First-principles data

## Cs2Li2PaSe4 (C2/m)
r²SCAN+rVV10 shifted to the HSE06 gap results
calculated optical absorption onset relative to Eg: 0.90 eV
E_onset (direct absorption, α = 10/μm): 4.43 eV
coefficient of direct absorption for 589 nm light: 0.00 per μm
limiting efficiency of a 0.5-micrometre-thick solar cell based on the direct absorption spectrum: 5.7 %

## Bi4SiTe7 (P-3m1)
r²SCAN+rVV10 shifted to the HSE06 gap results
calculated optical absorption onset relative to Eg: 0.11 eV
E_onset (direct absorption, α = 10/μm): 1.20 eV
coefficient of direct absorption for 589 nm light: 97 per μm
limiting efficiency of a 0.5-micrometre-thick solar cell based on the direct absorption spectrum: 27.5 %

## Pa3TeBr7 (P3m1)
r²SCAN+rVV10 shifted to the HSE06 gap results
calculated optical absorption onset relative to Eg: 0.03 eV
E_onset (direct absorption, α = 10/μm): 0.94 eV
coefficient of direct absorption for 589 nm light: 13 per μm
limiting efficiency of a 0.5-micrometre-thick solar cell based on the direct absorption spectrum: 20.4 %

## ScInIrO6 (P-31c)
r²SCAN shifted to the HSE06 gap results
calculated optical absorption onset relative to Eg: 0.09 eV
E_onset (direct absorption, α = 10/μm): 1.98 eV
coefficient of direct absorption for 589 nm light: 20 per μm
limiting efficiency of a 0.5-micrometre-thick solar cell based on the direct absorption spectrum: 25.4 %

## Na2AgSb (Cmcm)
r²SCAN+rVV10 shifted to the HSE06 gap results
calculated optical absorption onset relative to Eg: 0.36 eV
E_onset (direct absorption, α = 10/μm): 1.63 eV
coefficient of direct absorption for 589 nm light: 28 per μm
limiting efficiency of a 0.5-micrometre-thick solar cell based on the direct absorption spectrum: 25.2 %

## Ag5AuF4 (Cm)
r²SCAN shifted to the HSE06 gap results
calculated optical absorption onset relative to Eg: 0.13 eV
E_onset (direct absorption, α = 10/μm): 2.84 eV
coefficient of direct absorption for 589 nm light: 0.00 per μm
limiting efficiency of a 0.5-micrometre-thick solar cell based on the direct absorption spectrum: 16.5 %

## Co2Ti3Nb(PO4)6 (R3)
r²SCAN+U shifted to the HSE06 gap results
calculated optical absorption onset relative to Eg: 0.01 eV
E_onset (direct absorption, α = 10/μm): 1.50 eV
coefficient of direct absorption for 589 nm light: 1.9 per μm
limiting efficiency of a 0.5-micrometre-thick solar cell based on the direct absorption spectrum: 22.6 %

## NaLiWS4 (Cmcm)
r²SCAN+rVV10 shifted to the HSE06 gap results
calculated optical absorption onset relative to Eg: 0.32 eV
E_onset (direct absorption, α = 10/μm): 3.04 eV
coefficient of direct absorption for 589 nm light: 0.00 per μm
limiting efficiency of a 0.5-micrometre-thick solar cell based on the direct absorption spectrum: 7.6 %

## holmium pentaphosphide (P2_1/m)
r²SCAN shifted to the HSE06 gap results
remark: 4f levels left out
calculated optical absorption onset relative to Eg: 0.69 eV
E_onset (direct absorption, α = 10/μm): 2.31 eV
coefficient of direct absorption for 589 nm light: 7.7 per μm
limiting efficiency of a 0.5-micrometre-thick solar cell based on the direct absorption spectrum: 11.3 %

## CdBeSe2 (Pmc2_1)
r²SCAN shifted to the HSE06 gap results
calculated optical absorption onset relative to Eg: 0.20 eV
E_onset (direct absorption, α = 10/μm): 3.69 eV
coefficient of direct absorption for 589 nm light: 0.00 per μm
limiting efficiency of a 0.5-micrometre-thick solar cell based on the direct absorption spectrum: 9.2 %

## CsAsH (C2/m)
r²SCAN+rVV10 shifted to the HSE06 gap results
calculated optical absorption onset relative to Eg: 0.48 eV
E_onset (direct absorption, α = 10/μm): 2.75 eV
coefficient of direct absorption for 589 nm light: 1.9 per μm
limiting efficiency of a 0.5-micrometre-thick solar cell based on the direct absorption spectrum: 20.0 %

## Ca4Ce3PuN8 (R-3m)
r²SCAN shifted to the HSE06 gap results
calculated optical absorption onset relative to Eg: 0.05 eV
E_onset (direct absorption, α = 10/μm): 2.34 eV
coefficient of direct absorption for 589 nm light: 8.0 per μm
limiting efficiency of a 0.5-micrometre-thick solar cell based on the direct absorption spectrum: 25.6 %

## Ni(SO4)2 (R3)
r²SCAN+U shifted to the HSE06 gap results
calculated optical absorption onset relative to Eg: 0.18 eV
E_onset (direct absorption, α = 10/μm): 2.00 eV
coefficient of direct absorption for 589 nm light: 14 per μm
limiting efficiency of a 0.5-micrometre-thick solar cell based on the direct absorption spectrum: 26.7 %

## Rb2ThRe2N6 (C2/m)
r²SCAN shifted to the HSE06 gap results
calculated optical absorption onset relative to Eg: 0.75 eV
E_onset (direct absorption, α = 10/μm): 3.26 eV
coefficient of direct absorption for 589 nm light: 0.00 per μm
limiting efficiency of a 0.5-micrometre-thick solar cell based on the direct absorption spectrum: 4.9 %

## Rb2Na2PuSe4 (C2/m)
r²SCAN+rVV10 shifted to the HSE06 gap results
calculated optical absorption onset relative to Eg: 0.01 eV
E_onset (direct absorption, α = 10/μm): 1.74 eV
coefficient of direct absorption for 589 nm light: 14 per μm
limiting efficiency of a 0.5-micrometre-thick solar cell based on the direct absorption spectrum: 32.2 %

## AgHg2BS4 (Pmn21)
r²SCAN shifted to the HSE06 gap results
calculated optical absorption onset relative to Eg: 0.07 eV
E_onset (direct absorption, α = 10/μm): 2.80 eV
coefficient of direct absorption for 589 nm light: 4.8 per μm
limiting efficiency of a 0.5-micrometre-thick solar cell based on the direct absorption spectrum: 27.3 %

## Na2TlBiSe4 (P2/m)
r²SCAN shifted to the HSE06 gap with spin–orbit coupling results
calculated optical absorption onset relative to Eg: 0.74 eV
E_onset (direct absorption, α = 10/μm): 1.64 eV
coefficient of direct absorption for 589 nm light: 10 per μm
limiting efficiency of a 0.5-micrometre-thick solar cell based on the direct absorption spectrum: 5.6 %

## K3GaBi2 (Ibam)
r²SCAN+rVV10 shifted to the HSE06 gap results
calculated optical absorption onset relative to Eg: 0.16 eV
E_onset (direct absorption, α = 10/μm): 1.27 eV
coefficient of direct absorption for 589 nm light: 29 per μm
limiting efficiency of a 0.5-micrometre-thick solar cell based on the direct absorption spectrum: 16.8 %

## BiSb7Te12 (C2/m)
r²SCAN+rVV10 shifted to the HSE06 gap results
calculated optical absorption onset relative to Eg: 0.18 eV
E_onset (direct absorption, α = 10/μm): 0.96 eV
coefficient of direct absorption for 589 nm light: 120 per μm
limiting efficiency of a 0.5-micrometre-thick solar cell based on the direct absorption spectrum: 12.7 %

## strontium hafnium sulfide (Pmc2_1)
r²SCAN shifted to the HSE06 gap results
calculated optical absorption onset relative to Eg: 0.51 eV
E_onset (direct absorption, α = 10/μm): 2.51 eV
coefficient of direct absorption for 589 nm light: 0.33 per μm
limiting efficiency of a 0.5-micrometre-thick solar cell based on the direct absorption spectrum: 15.7 %

## CuAl2Cr3S8 (R3m)
r²SCAN shifted to the HSE06 gap results
calculated optical absorption onset relative to Eg: 0.31 eV
E_onset (direct absorption, α = 10/μm): 2.67 eV
coefficient of direct absorption for 589 nm light: 0.00 per μm
limiting efficiency of a 0.5-micrometre-thick solar cell based on the direct absorption spectrum: 14.3 %

## Na2TiSb2Se6 (C2/m)
r²SCAN+rVV10 shifted to the HSE06 gap results
calculated optical absorption onset relative to Eg: 0.06 eV
E_onset (direct absorption, α = 10/μm): 1.02 eV
limiting efficiency of a 0.5-micrometre-thick solar cell based on the direct absorption spectrum: 27.7 %

## K2OsF6 (P-3m1)
r²SCAN shifted to the HSE06 gap results
calculated optical absorption onset relative to Eg: 0.05 eV
E_onset (direct absorption, α = 10/μm): 6.77 eV
coefficient of direct absorption for 589 nm light: 0.00 per μm
limiting efficiency of a 0.5-micrometre-thick solar cell based on the direct absorption spectrum: 3.2 %

## In2Po5 (C2/m)
r²SCAN+rVV10 shifted to the HSE06 gap results
calculated optical absorption onset relative to Eg: 0.21 eV
E_onset (direct absorption, α = 10/μm): 1.23 eV
coefficient of direct absorption for 589 nm light: 52 per μm
limiting efficiency of a 0.5-micrometre-thick solar cell based on the direct absorption spectrum: 20.6 %

## InGaAlSb3 (Imm2)
r²SCAN+rVV10 shifted to the HSE06 gap results
calculated optical absorption onset relative to Eg: 0.12 eV
E_onset (direct absorption, α = 10/μm): 1.96 eV
coefficient of direct absorption for 589 nm light: 20 per μm
limiting efficiency of a 0.5-micrometre-thick solar cell based on the direct absorption spectrum: 27.2 %

## Ba3MnMo2O9 (C2)
r²SCAN+U shifted to the HSE06 gap results
calculated optical absorption onset relative to Eg: 0.90 eV
E_onset (direct absorption, α = 10/μm): 1.88 eV
coefficient of direct absorption for 589 nm light: 21 per μm
limiting efficiency of a 0.5-micrometre-thick solar cell based on the direct absorption spectrum: 12.2 %

## BaPdTe (P-6m2)
r²SCAN+rVV10 shifted to the HSE06 gap results
calculated optical absorption onset relative to Eg: 0.20 eV
E_onset (direct absorption, α = 10/μm): 2.10 eV
coefficient of direct absorption for 589 nm light: 10 per μm
limiting efficiency of a 0.5-micrometre-thick solar cell based on the direct absorption spectrum: 15.7 %

## BaSn2S5 (Pccn)
r²SCAN+rVV10 shifted to the HSE06 gap results
calculated optical absorption onset relative to Eg: 0.25 eV
E_onset (direct absorption, α = 10/μm): 2.93 eV
coefficient of direct absorption for 589 nm light: 0.00 per μm
limiting efficiency of a 0.5-micrometre-thick solar cell based on the direct absorption spectrum: 8.1 %

## Mg4HgS5 (R3m)
r²SCAN shifted to the HSE06 gap results
calculated optical absorption onset relative to Eg: 0.01 eV
E_onset (direct absorption, α = 10/μm): 4.23 eV
coefficient of direct absorption for 589 nm light: 0.00 per μm
limiting efficiency of a 0.5-micrometre-thick solar cell based on the direct absorption spectrum: 16.3 %

## Li2Ni3SbO8 (R-3)
r²SCAN+U shifted to the HSE06 gap results
calculated optical absorption onset relative to Eg: 0.29 eV
E_onset (direct absorption, α = 10/μm): 2.68 eV
coefficient of direct absorption for 589 nm light: 0.00 per μm
limiting efficiency of a 0.5-micrometre-thick solar cell based on the direct absorption spectrum: 9.3 %

## silver aluminate (I-42d)
r²SCAN shifted to the HSE06 gap results
calculated optical absorption onset relative to Eg: 0.45 eV
E_onset (direct absorption, α = 10/μm): 5.26 eV
coefficient of direct absorption for 589 nm light: 0.00 per μm
limiting efficiency of a 0.5-micrometre-thick solar cell based on the direct absorption spectrum: 6.4 %

## LiCd2InSe4 (Cm)
r²SCAN+rVV10 shifted to the HSE06 gap results
calculated optical absorption onset relative to Eg: 0.09 eV
E_onset (direct absorption, α = 10/μm): 3.31 eV
coefficient of direct absorption for 589 nm light: 3.5 per μm
limiting efficiency of a 0.5-micrometre-thick solar cell based on the direct absorption spectrum: 25.6 %